Calculated properties

Crystal; Symmetry; Functional; Remark; Result
Cs2AgRhCl6; Fm-3m, #225; PBEsol; -; unit cell volume (40 atoms) 1003 Å³
Nb2WCN2; Amm2, #38; PBE; -; "unit cell volume 130.0 Å³; number of formula units Z 2; volume per atom 10.83 Å³"
Ti10Si3B17; P-3m1, #164; r²SCAN; -; "unit cell volume 577.8 Å³; number of formula units Z 2; volume per atom 9.630 Å³"
MgCu2Ge; Fm-3m, #225; PET-OMat-S (machine-learned potential); -; unit cell volume (Z = 4) 232.4 Å³
La2PtSi3; Pmm2; r²SCAN; -; "unit cell volume 132.1 Å³; number of formula units Z 1"
In2SnSe5; P1; PET-MAD-S 1.6 (machine-learned potential); -; "unit cell volume 267.2 Å³; number of formula units Z 1"
PdPtSn2S8; P-1, #2; rev-vdW-DF2; -; unit cell volume (12 atoms) 248.5 Å³
wurtzite ZnO; P63mc, #186; PBEsol; -; unit cell volume (Z = 2) 47.16 Å³
Hf3Ti3Al2; Pmm2, #25; PBEsol; -; "unit cell volume 145.4 Å³; number of formula units Z 1; volume per atom 18.18 Å³"
WTe2; Pmn21; r2SCAN+D3(BJ); -; unit cell volume (12 atoms) 312.8 Å³
RhIrO4; I41md, #109; r²SCAN; -; unit cell volume (Z = 4) 251.8 Å³
CaNiIn2; Cmcm, #63; r²SCAN; -; "unit cell volume 341.0 Å³; number of atoms in the cell 16"
high-pressure rhombohedral KO3Cl; -; MS2; -; "unit cell volume (hexagonal axes, 15 atoms) 250.9 Å³; volume per atom 16.72 Å³"
PbSnZnSe3; P21/m, #11; SevenNet-0 (machine-learned potential); -; unit cell volume (Z = 2) 355.4 Å³
Sr2MgS3; P-3m1, #164; r²SCAN; -; unit cell volume (6 atoms) 144.1 Å³
NiGaSi; P4/nmm, #129; r²SCAN; -; "unit cell volume 82.80 Å³; number of atoms in the cell 6"
YFeOSe2; C2/m, #12; HISS; doubtful: the cell isn't fully relaxed; "unit cell volume 335.7 Å³; number of atoms in the cell 20"
NdAgAs2; Pnma; r²SCAN; -; unit cell volume (Z = 4) 350.7 Å³
Mg2STe; I-42d, #122; HSE06; -; unit cell volume (16 atoms) 442.4 Å³
InGa2P2As; P3m1, #156; PET-OMat-S (machine-learned potential); -; "unit cell volume 142.2 Å³; number of atoms in the cell 6"
Mg2MoO5; Cc; r²SCAN; -; "unit cell volume 356.2 Å³; number of formula units Z 4"
Li2Ca6Mg3ZrS12; C2/m, #12; r2SCAN+rVV10; -; "unit cell volume 966.2 Å³; number of atoms in the cell 48"
Pb6Bi3IBr2; C2/m, #12; SevenNet-l3i5 (machine-learned potential); -; "unit cell volume (24 atoms) 884.8 Å³; volume per atom 36.87 Å³"
chalcopyrite ZnSnN2; -; MACE-MPA-0 (machine-learned potential); -; "unit cell volume 223.6 Å³; number of formula units Z 4"
Ni4Cu20Be22PbSn; P4mm; r²SCAN; -; unit cell volume (48 atoms) 498.7 Å³
covellite CuS; P63/mmc, #194; r²SCAN; -; "unit cell volume 201.2 Å³; number of atoms in the cell 12"
Sc5TiN4; C2/m, #12; r²SCAN; -; "unit cell volume (20 atoms) 269.2 Å³; volume per atom 13.46 Å³"
MnCoB; Pnma, #62; r²SCAN; -; "unit cell volume 114.2 Å³; number of atoms in the cell 12"
PbBi2S4; R-3m, #166; r2SCAN+rVV10; -; unit cell volume (hexagonal axes, Z = 3) 548.9 Å³
In4Ga2Sb5P; C2, #5; PET-OMat-S (machine-learned potential); -; unit cell volume (Z = 2) 628.6 Å³
InGeTe2; R-3m, #166; r²SCAN; -; unit cell volume (hexagonal axes, Z = 3) 340.2 Å³
ramsdellite TiO2; -; r²SCAN; -; "unit cell volume (12 atoms) 136.0 Å³; volume per atom 11.33 Å³"